{"compound": "LaPd2Cu3", "space_group": "P6/mmm", "method": "r²SCAN", "imaginary part of the interband dielectric function at 3 eV": 12, "imaginary part of the interband dielectric function at 5 eV": 6.5}
{"compound": "monoclinic C₈H₈B₂F₄", "space_group": "P2₁/c", "method": "r²SCAN+rVV10", "conduction-band density-of-states effective mass [m₀]": 3.8, "effective conduction band density of states (300 K) [cm^-3]": 1.8e+20, "energy of the next conduction band above the lowest one [eV]": 0.00, "valence-band hole effective mass [m₀]": 4.9, "hole density-of-states effective mass [m₀]": 7.0, "effective density of states in the valence band at 300 K [cm^-3]": 4.6e+20}
{"compound": "orthorhombic TaCu", "space_group": "Cmcm", "method": "MACE-MPA-0 (machine-learned potential)", "remark": "doubtful: it relaxed to a cell whose proportions differ from the given one's by over 8%", "formation energy from the elements [eV atom⁻¹]": 0.08}
{"compound": "Ba2InGe3", "space_group": "Cm", "method": "r²SCAN", "product of resistivity and electron mean free path along the least favourable axis [×10⁻¹⁶ Ω m²]": 34.1}
{"compound": "Si", "system": "defect pair of germanium on a lattice site and an interstitial cobalt atom (Ge_Si–Coᵢ)", "method": "HSE06", "binding energy of the complex (energy cost of separating the pair) for p-type limit, E_F = E_v [eV]": -0.01, "binding energy of the complex (energy cost of separating the pair) for E_F = E_v + E_g/2 [eV]": -0.01, "binding energy of the complex (energy cost of separating the pair) for n-type limit, E_F = E_c [eV]": -0.06, "binding energy of the complex (energy cost of separating the pair) for neutral defects [eV]": -0.05}
{"compound": "monoclinic K₃La₂HoTe₆", "space_group": "C2/m", "method": "r²SCAN+rVV10 shifted to the HSE06 gap", "remark": "4f levels left out", "calculated blueshift of the absorption onset from the bandgap [eV]": 0.66, "lowest photon energy with direct absorption coefficient α_dir ≥ 10 μm⁻¹ [eV]": 2.90, "linear absorption coefficient (direct transitions, 589 nm) [per μm]": 0.00, "ideal solar cell efficiency for a 0.5 μm thick absorber with direct absorption only [%]": 5.8}
{"compound": "Nb5PdPt4", "space_group": "P4/mmm", "method": "r²SCAN", "ω_p [eV]": 5.85, "v_F,rms [×10⁵ m/s]": 5.96, "electrical resistivity times electron MFP [×10⁻¹⁶ Ω m²]": 9.33, "minimum plasma frequency [eV]": 4.56, "largest principal plasma frequency [eV]": 6.40, "product of resistivity and electron mean free path along the most favourable axis [×10⁻¹⁶ Ω m²]": 8.27}
{"compound": "LaMg4Pt2", "space_group": "P42/mnm", "method": "r²SCAN", "hyperbolic window width [eV]": 0.00, "mean imaginary part of the interband dielectric function from 800 to 2500 nm": 39}